Simulation summary

At the r²SCAN level, BaRuZn3 (space group Pm-3m) shows a bulk modulus B of 69 GPa.
According to r²SCAN, Sr3CaO4 (space group Pm-3m) has a bulk modulus B of 98 GPa.
At the r²SCAN level, Sc3Rh5Si2 (space group P4/mbm) shows a bulk modulus B of 170 GPa.
According to r²SCAN, CaMg2AgAu4 (space group R-3m) has a bulk modulus B of 56 GPa.
According to EAM (force field), CoNi3 (space group R-3m) has a bulk modulus B of 180 GPa.
At the r²SCAN level, Mg4Pt2InAl (space group P-6m2) shows a bulk modulus B of 94 GPa.
At the r²SCAN level, BaZn2Sn2 (space group P4/nmm) shows a bulk modulus B of 50 GPa.
According to r²SCAN, La4Ge3 (space group I-43d) has a bulk modulus B of 52 GPa.